Calculated properties

Ac2NI3 (space group C2/m) by r²SCAN+rVV10 → calculated smallest same-k valence-to-conduction gap with SOC 1.76 eV
LaYSn (space group I4/mmm, #139) by DFT-r2SCAN → mean Bader basin volume V_Bader of La 28.6 Å3, mean Bader basin volume V_Bader of Y 23.0 Å3, mean Bader basin volume V_Bader of Sn 45.9 Å3
IrBr2Cl6 (space group C2/c, #15) by r²SCAN+rVV10 → hull distance 54 meV atom⁻¹, cohesive energy Ec 2.42 eV atom⁻¹, crystal density 3.95 g cm⁻³, formation energy with SOC -0.382 eV atom⁻¹
Ca2NiO4 (space group Pbam, #55) by DFT-r2SCAN → V/N 11.6 Å³ per atom
Zn2FeTeO6 (space group P1, #1) by r²SCAN+U shifted to the HSE06 gap → n(589 nm) at 42° from c 2.09, index of refraction at 589 nm along a principal axis tilted 27° from b 2.11, refractive index n at 48° from [100] (λ = 589 nm) 2.14
Ti8NiCu3 (space group P4/mmm, #123) by DFT-r2SCAN → formation energy -0.16 eV atom⁻¹
Tl2PaNp2Se6 (space group C2/m) by r²SCAN+rVV10 → net spin moment 0.00 μ_B/atom
Pd5Al2 (space group Ibam, #72) by DFT-r2SCAN → L* 79, CIELAB a* 0.00, CIELAB b* (+ yellow, − blue) 2, CIELAB chroma 2
YGa2AlN4 (space group I-4, #82) by DFT-PBEsol → elastic constant C13 143.9 GPa, elastic constant C33 187.8 GPa, elastic constant C44 87.39 GPa, ν_VRH 0.341, aggregate compressional wave velocity VP 6.848 km s⁻¹, polycrystalline transverse sound velocity 3.368 km s⁻¹
diamond cubic Si (space group Fd-3m, #227), substitutional P dopant complexed with a substitutional B dopant by DFT-r2SCAN → Eb (positive means attraction) for B_Si⁻¹ + P_Si⁺¹ → (B_Si–P_Si)⁰ 0.30 eV
bixbyite In2O3, migration of the Ca interstitial, 2+ charge state by DFT-HSE06 (remark: this method missed its lab check) → 3D migration barrier 1.34 eV
MgPdSn2 (space group Cmcm, #63) by DFT-r2SCAN → Pd 4d electron count per atom (filled states) 9.4, Pd 4d-band center vs. EF (occupied states) -3.86 eV, Sn 5s electron count per atom (filled states) 1.5, Sn 5s-band center vs. EF (occupied states) -7.51 eV, Sn 5p electron count per atom (filled states) 2.9, Sn 5p-band center vs. EF (occupied states) -3.64 eV
SnSeS (space group P63mc, #186) by r²SCAN+rVV10 → layer thickness d (between outermost atomic centres) 3.04 Å, relaxation strain of the exfoliated layer -0.2 %, repeat distance per layer in the bulk 6.08 Å, minimum interatomic separation between neighbouring layers 3.73 Å
FrKBr2 (space group R-3m, #166) by DFT-HSE06 → V/N 44.3 Å³ per atom
RbTeO3 (space group C2/c) by DFT-r2SCAN → formation energy -1.31 eV atom⁻¹
BiMg2AlO6 (space group R3) by DFT-r2SCAN → B/G ratio 1.74, speed of longitudinal sound waves 7.13 km s⁻¹, shear wave velocity 4.07 km s⁻¹, mean sound velocity vm 4.52 km s⁻¹, θD 613 K, minimum lattice thermal conductivity κ_min 1.8 W/m-K
Mn2Pd8Al (space group C2/m, #12) by DFT-r2SCAN → Mn 3d PDOS at EF (states/eV/Mn atom) 0.13, Pd 4d PDOS at EF (states/eV/Pd atom) 0.23, Al 3p PDOS at EF (states/eV/Al atom) 0.32
Mg2Ni3P (space group R-3m) by DFT-r2SCAN → Vzz at the Mg nucleus -1.45 ×10²¹ V/m², quadrupole asymmetry parameter for magnesium 0.00, Mg quadrupolar coupling constant CQ (absolute value) 6.98 MHz, highest zero-field quadrupole resonance frequency of the Mg nuclei 2.09 MHz, Vzz at the Ni nucleus 5.17 ×10²¹ V/m², quadrupole asymmetry parameter for nickel 0.50
LaCuTa2O7Cl (space group P4/mmm, #123) by DFT-r2SCAN → B/G ratio 2.79, speed of longitudinal sound waves 6.01 km s⁻¹, shear wave velocity 2.96 km s⁻¹, mean sound velocity vm 3.33 km s⁻¹, θD 405 K, minimum lattice thermal conductivity κ_min 1.1 W/m-K
TlCrH2Cl8 (space group P-1, #2) by DFT-HSE06 → calculated band gap 3.28 eV
Mg2Pd (space group I4/mcm, #140) by DFT-r2SCAN → C11 98.3 GPa, C12 66.0 GPa, C13 32.9 GPa, C33 141 GPa, C44 28.6 GPa, C66 42.7 GPa
Cr2Rh8Zn (space group C2/m, #12) by DFT-r2SCAN → Cr 3d electron count per atom (filled states) 4.9, Cr 3d-band center vs. EF (occupied states) -2.20 eV, Rh 4d electron count per atom (filled states) 8.2, Rh 4d-band center vs. EF (occupied states) -2.93 eV, Zn 3d electron count per atom (filled states) 10, Zn 3d-band center vs. EF (occupied states) -7.14 eV
HfZrNb2Si2 (space group I4mm, #107), Al substitutional on Si (next to 4 Hf, 4 Nb and 1 Zr), 1 in 10 by DFT-r2SCAN → substitution energy E_sub 1.41 eV
C24H22N8O8Zn (space group P-1) by r²SCAN+rVV10 → hull distance 301 meV atom⁻¹, cohesive energy Ec 4.96 eV atom⁻¹, crystal density 1.74 g cm⁻³